{"compound": "As4Te3", "space_group": "R-3m, rhombohedral", "method": "PBEsol", "conventional cell volume (hexagonal axes, 21 atoms) [Å³]": 522.0, "volume per atom [Å³]": 24.86}
{"compound": "Sn2O3", "space_group": "R-3", "method": "rev-vdW-DF2", "cell volume V (hexagonal axes, Z = 6) [Å³]": 517.5, "volume per atom [Å³]": 17.25}
{"compound": "ZrTiGe", "space_group": "I4/mmm", "method": "HSE12s", "unit cell volume [Å³]": 215.6, "number of atoms in the cell": 12}
{"compound": "BaTiO3", "space_group": "P21/m", "method": "r2SCAN", "cell volume V [Å³]": 192.3, "number of formula units Z": 2, "volume per atom [Å³]": 19.23}
{"compound": "iron trifluoride (FeF3)", "space_group": "I4/mmm, tetragonal", "method": "r²SCAN+U", "unit cell volume (32 atoms) [Å³]": 434.6}
{"compound": "WMo2Se6", "space_group": "P3m1, trigonal", "method": "GFN1-xTB (tight binding)", "remark": "doubtful: it relaxed to a cell whose proportions differ from the given one's by over 8%", "volume of the conventional unit cell (9 atoms) [Å³]": 175.3}
{"compound": "CuAg4Al", "space_group": "Pm", "method": "LDA", "unit cell volume [Å³]": 91.18, "number of formula units Z": 1, "volume per atom [Å³]": 15.20}
{"compound": "IrGe", "space_group": "Pnma, orthorhombic", "method": "PET-OMATPES (a learned potential that was trained on r²SCAN), at its own relaxed structure and not DFT's", "unit cell volume [Å³]": 125.2, "number of atoms in the cell": 8}
{"compound": "CuAg6Pd5Sn4", "space_group": "Fmm2, orthorhombic", "method": "r2SCAN", "unit-cell volume [Å³]": 1094, "number of atoms in the cell": 64, "volume per atom [Å³]": 17.09}
{"compound": "GaPO4", "space_group": "C2221", "method": "LDA", "conventional cell volume [Å³]": 318.3, "number of atoms in the cell": 24}
{"compound": "tetragonal BaPbO3", "space_group": "I4/mcm", "method": "LAK", "volume of the unit cell [Å³]": 326.7, "number of atoms in the cell": 20}
{"compound": "HfCo2Ga", "space_group": "Fm-3m, cubic", "method": "PET-OMat-S (machine-learned potential)", "conventional cell volume (16 atoms) [Å³]": 218.2}
{"compound": "Hg3In2Se6", "space_group": "R3, rhombohedral", "method": "r²SCAN+rVV10", "volume of the unit cell (hexagonal axes) [Å³]": 951.7, "number of formula units Z": 3}
{"compound": "Sr3VPO8", "space_group": "R3m", "method": "PBEsol", "cell volume V (hexagonal axes, Z = 3) [Å³]": 515.8}
{"compound": "KBiO3", "space_group": "Pn-3", "method": "HSE06", "unit cell volume [Å³]": 1004, "number of atoms in the cell": 60}
{"compound": "niobium mononitride (NbN)", "space_group": "I4_1md, tetragonal", "method": "r2SCAN", "unit-cell volume [Å³]": 86.96, "number of atoms in the cell": 8, "volume per atom [Å³]": 10.87}
{"compound": "L11 silver antimony ditelluride", "method": "r²SCAN+rVV10", "cell volume V (hexagonal axes, Z = 3) [Å³]": 333.6}
{"compound": "V5Ru", "space_group": "Cmmm", "method": "r2SCAN", "conventional cell volume (Z = 2) [Å³]": 158.0}
{"compound": "diindium selenide (In2Se)", "space_group": "C2/m, monoclinic", "method": "PET-OMat-S (machine-learned potential)", "volume of the unit cell (Z = 4) [Å³]": 349.1}
{"compound": "Cs3ClBr2", "space_group": "P-3m1", "method": "r2SCAN", "volume of the unit cell (6 atoms) [Å³]": 281.1}
{"compound": "In3AlAs2Sb2", "space_group": "Amm2, orthorhombic", "method": "r2SCAN", "unit cell volume [Å³]": 965.8, "number of atoms in the cell": 32}
{"compound": "TlScO2", "space_group": "R-3m, rhombohedral", "method": "r2SCAN", "cell volume V (hexagonal axes, 12 atoms) [Å³]": 175.1}
{"compound": "Hg4SeTe3", "space_group": "R-3m, rhombohedral", "method": "r2SCAN", "volume of the conventional unit cell (hexagonal axes, 24 atoms) [Å³]": 649.5}
{"compound": "ZnTe", "space_group": "F-43m", "method": "AFQMC", "cell volume [Å³]": 225.7, "number of formula units Z": 4}
{"compound": "NaSc2NbO6", "space_group": "R3", "method": "MACE-MPA-0 (machine-learned potential)", "volume of the conventional unit cell (hexagonal axes) [Å³]": 375.3, "number of formula units Z": 3, "volume per atom [Å³]": 12.51}
{"compound": "trigonal yttrium oxide sulfide", "method": "PET-OMat-S+D3(BJ) (machine-learned potential)", "volume of the conventional unit cell [Å³]": 80.93, "number of atoms in the cell": 5}
{"compound": "FrBiF6", "space_group": "R-3, rhombohedral", "method": "PBEsol", "conventional cell volume (hexagonal axes) [Å³]": 485.0, "number of formula units Z": 3}
{"compound": "CoNi2Ga", "space_group": "P4/mmm", "method": "SevenNet-0 (machine-learned potential)", "unit-cell volume (4 atoms) [Å³]": 45.98, "volume per atom [Å³]": 11.50}
{"compound": "MnCo2", "space_group": "P-3m1", "method": "r2SCAN", "unit cell volume [Å³]": 35.52, "number of formula units Z": 1, "volume per atom [Å³]": 11.84}
{"compound": "rock-salt potassium bromide", "method": "MS2", "volume of the unit cell [Å³]": 287.9, "number of atoms in the cell": 8}
{"compound": "NiHfS3", "space_group": "C2/m", "method": "r²SCAN+rVV10", "conventional cell volume [Å³]": 402.0, "number of atoms in the cell": 20}
{"compound": "FeIn", "space_group": "Pm-3m", "method": "SevenNet-0 (machine-learned potential)", "unit cell volume (2 atoms) [Å³]": 33.07}